Simulation summary

Formula; Symmetry; Case; Theory; Remark; Result; experimental value
Cu10Zn4FeGe5S20; C2, No. 5; -; r²SCAN; -; formation energy -0.54 eV per atom; -
In2Al4P5As; P3m1, No. 156; -; GGA-PBEsol; -; calculated band gap 0.97 eV; -
TiGeTe6; C2/m, No. 12; -; r²SCAN+rVV10; -; "shear modulus 16 GPa; Young's modulus 39 GPa"; -
Ga3NPSb; P3m1, No. 156; (11-20) slab, 3.7 Å thick film; GGA-PBEsol; -; calculated band gap 1.75 eV; -
Al2WO6; P-31m, No. 162; ε_biax = -1.2% in the (0001) plane; GGA-PBEsol; -; "lowest optical phonon at the zone centre (negative if imaginary) 262.5 cm⁻¹; mean electronic relative permittivity 5.292; long-wavelength refractive index (mean over directions) 2.300; birefringence (extraordinary less ordinary index) 0.216"; -
Rb5AuI4; I4/mmm, No. 139; ε_biax = +0.5% in the (001) plane; optPBE-vdW; -; volume 50.1 Å³ per atom; -
Fe4MnPd3; P4/mmm, No. 123; -; PET-OMat-S (machine-learned potential); -; formation energy -0.01 eV per atom; -
CsSiSe3; P-1; -; r²SCAN; doubtful: two programs disagree under PBEsol; electron effective mass 0.78 electron masses; -
Ca3MgTe4; P4/mmm, No. 123; -; r²SCAN+rVV10; -; "electrons per atom (filled shells, Te 5s) 1.8; band centre from the valence band top (filled shells, Te 5s) -10.23 eV; electrons per atom (filled shells, Te 5p) 5.4; band centre from the valence band top (filled shells, Te 5p) -1.78 eV"; -
rock salt KBr; -; using the r2SCAN-rVV10 relaxed structure; PBEsol-1/2; -; calculated band gap 6.79 eV; band gap = 7.4 eV
Ca2Pt9Ga8; R-3m, No. 166; -; r²SCAN; -; formation energy -0.78 eV per atom; -
GaN/In0.3125Al0.375Ga0.3125N on GaN(0001); -; -; HSE06+SOC; -; "calculated first layer's gap 3.223 eV; calculated second layer's gap 2.672 eV"; -
colusite Cu13Ge3MoS16; -; (110) slab, terminated by a half-occupied layer of Cu3GeS4 over Cu3GeS4 and Cu4MoS4; r²SCAN; -; tensile surface stress averaged over directions 0.0 N/m; -
Ca3BiP; C2/m, No. 12; -; r²SCAN+rVV10; -; calculated band gap 0.92 eV; -
CuZn2AlTe4; I-42m; -; r²SCAN+rVV10 and r²SCAN; -; "largest longitudinal e 0.04 C/m²; largest longitudinal d 0.5 pC/N; largest shear d 1.0 pC/N; size of hydrostatic d 0.0 pC/N; largest longitudinal g 5.9 mV m/N; largest thickness coupling k2 0.0 %"; -
Sr3Au4Zn2; C2/m, No. 12; -; r²SCAN; -; "elastic constant (C44) 22.7 GPa; elastic constant (C55) 22.0 GPa; elastic constant (C66) 25.3 GPa; elastic constant (C15) -1.3 GPa; elastic constant (C25) -9.3 GPa; elastic constant (C35) -8.8 GPa"; -
NpCo2; R3m, No. 160; -; r²SCAN; -; "electrons per atom (filled shells, Np 6d) 2.9; band centre from the Fermi level (filled shells, Np 6d) -2.93 eV; electrons per atom (filled shells, Np 5f) 4.1; band centre from the Fermi level (filled shells, Np 5f) -0.99 eV; electrons per atom (filled shells, Co 3d) 7.7; band centre from the Fermi level (filled shells, Co 3d) -2.45 eV"; -
PbZnSeTe; Cc; on the lattice of CdZnSeTe; HSE06; -; calculated smallest direct gap 1.688 eV; -
SrCa2Pd7Pt2; R-3m, No. 166; -; r²SCAN; metallic, and in good metals electrons carry most of the heat; "bulk over shear modulus 3.21; longitudinal sound speed 4.18 km/s; transverse sound speed 1.96 km/s; mean sound speed 2.21 km/s; Debye temperature 248 K; minimum lattice thermal conductivity 0.64 W/(m K)"; -
Cs2PdPo2; Immm, No. 71; -; r²SCAN+rVV10; -; "mean Bader charge (Cs) 0.72 e; mean Bader charge (Pd) -0.31 e; mean Bader charge (Po) -0.57 e"; -
Ru4IrNi2; P3m1, No. 156; point defect Pt_Ru (site 5 of 8), 4.17% Pt substitution; HSEsol; -; density of states within about 0.4 eV of the Fermi level 0.672 states/eV per atom; -
V5Mo2Rh; I4/mmm, No. 139; -; r²SCAN; -; "wavelength (dip in reflectance) 460 nm; reflectance (dip in reflectance) 55 %"; -
LaAg2F11; Ibam; -; r²SCAN; -; "electron mass (along c) 3.8 m_e; electron mass (along b) 6.9 m_e; electron mass (along a) 9.3 m_e"; -
Mn3B7O13F; R3c; at 300 K; r²SCAN+U; -; "lattice thermal conductivity within one 100 nm grain (a) 4.7 W/(m K); lattice thermal conductivity within one 100 nm grain (b) 4.7 W/(m K); lattice thermal conductivity within one 100 nm grain (c) 5.2 W/(m K)"; -
BaSr; -; (001) slab, ~10 Å thick, outermost Ba replaced by La; GGA-PBEsol; -; work function 2.72 eV; -
Zn4V2O9; P21, No. 4; vanadium-on-Zn antisite defect, crystallographic site 2a located at 0.28, 0.7, 0.39; r²SCAN with HSE06 band edges; -; "unpaired electrons (charge +3) 0.00; unpaired electrons (charge +2) 1; unpaired electrons (charge +1) 2; unpaired electrons (charge 0) 3"; -
Fe13Pt3; Amm2, No. 38; (001) slab; r²SCAN; -; surface energy 2.21 J/m²; -
TlBe2(BO3)F2; R32, No. 155; -; r²SCAN; -; static dielectric constant 9.9; -
Am2TiO4; I4/mmm, No. 139; -; r²SCAN+U; -; formation energy -3.22 eV per atom; -
C8H5F3O2; P21/c, No. 14; -; r²SCAN+rVV10; -; "mean Bader basin volume (C) 9.0 Å³; mean Bader basin volume (H) 5.2 Å³; mean Bader basin volume (O) 15.2 Å³; mean Bader basin volume (F) 14.7 Å³"; -
ZnRh2Se4; Fd-3m, No. 227; point defect H_i; r²SCAN with HSE06 band edges; further charges may be stable; "zero phonon line (hole capture at charge -1) 0.95 eV; relaxation energy (hole capture at charge -1) 0.50 eV; emission peak if radiative (hole capture at charge -1) 0.45 eV; emission width at 300 K (hole capture at charge -1) 0.38 eV"; -
SnGeSiO6; P312; -; r²SCAN; -; volume 9.6 Å³ per atom; -